DFT results

crystal & symmetry & theory & result \\
\hline
TmCoGe2 & Cmcm & r2SCAN meta-GGA & unit cell volume 272.5 Å³; number of atoms in the cell 16 \\
K3LiCuSiAs3 & P21/m & r2SCAN+rVV10 & unit cell volume (18 atoms) 452.3 Å³; volume per atom 25.13 Å³ \\
beta-SnF2 & P212121 & DFT (PBE) & unit cell volume 237.1 Å³; number of formula units Z 4 \\
intermetallic MgVIr$_4$Ga$_2$ & P4/mmm & DFT-LDA & unit cell volume (Z = 1) 108.3 Å³; volume per atom 13.53 Å³ \\
barium lutetium bismuth oxide (Ba$_{12}$Lu$_5$Bi$_9$O$_{42}$) & C2/m & r2SCANh & unit cell volume (Z = 2) 2130 Å³; volume per atom 15.66 Å³ \\
GdI$_7$MoO$_{24}$Sn & P1 & r2SCAN+rVV10 & unit cell volume 525.0 Å³; number of formula units Z 1 \\
BaP$_2$S$_8$U & P4$_2$/mbc & r2SCAN+rVV10 & unit cell volume 1219 Å³; number of atoms in the cell 48 \\
intermetallic HfSn$_2$ & P6$_2$22 & r2SCAN meta-GGA & unit cell volume (Z = 3) 200.4 Å³ \\
gallium aluminum antimonide (GaAl$_2$Sb$_3$) & P6$_3$mc & DFT (PBEsol) & unit cell volume (Z = 2) 346.9 Å³; volume per atom 28.91 Å³ \\
SrLa3Al8 & P3m1 & r2SCAN meta-GGA & unit cell volume (Z = 1) 272.7 Å³ \\
YNiAs & P-6m2 & r2SCAN meta-GGA & unit cell volume (Z = 1) 54.72 Å³; volume per atom 18.24 Å³ \\
intermetallic Sc$_2$MnNi$_3$ & P6$_3$/mmc & r2SCAN meta-GGA & unit cell volume 170.4 Å³; number of atoms in the cell 12 \\